TiNbRu2 (P4/mmm)
functional: r2SCAN
plasma frequency: 4.58 eV
rms Fermi velocity: 4.09 ×10⁵ m/s
resistivity times mean free path: 11.0 ×10⁻¹⁶ Ω m²
lowest plasma frequency: 3.81 eV
highest plasma frequency: 4.91 eV
resistivity times mean free path along best axis: 9.92 ×10⁻¹⁶ Ω m²

rubidium strontium copper fluoride Rb2SrCu3F12 (C2/m)
functional: r2SCAN
plasma frequency: 1.16 eV
rms Fermi velocity: 1.85 ×10⁵ m/s
resistivity times mean free path: 82.0 ×10⁻¹⁶ Ω m²
lowest plasma frequency: 0.03 eV
highest plasma frequency: 1.84 eV
resistivity times mean free path along best axis: 38.7 ×10⁻¹⁶ Ω m²